compound & space group & case & theory & result \\
\hline
ordered Sn0.25Ge0.75 & #115 & neutral Ge vacancy (V_{Ge}), 2g position, fractional coordinates 0, 0.5, 0.27, Ge-rich chemical potential & r2SCAN & unrelaxed formation energy 2.64 eV \\
Ni2Ga2Al & P-3m1 & (11-20) surface, 8.0 Å film & MACE-MPA-0 (machine-learned potential) & surface energy 1.32 J/m2 \\
Ba3ZnON2 & P4/mmm & - & r2SCAN & elastic constant (C11) 98.6 GPa; elastic constant (C12) 35.5 GPa; elastic constant (C13) 41.7 GPa; elastic constant (C33) 155 GPa; elastic constant (C44) 20.5 GPa; elastic constant (C66) 37.7 GPa \\
Al11LaRu & #12 & - & r2SCAN & permittivity at 633 nm (ε1) -17; permittivity at 633 nm (ε2) 31 \\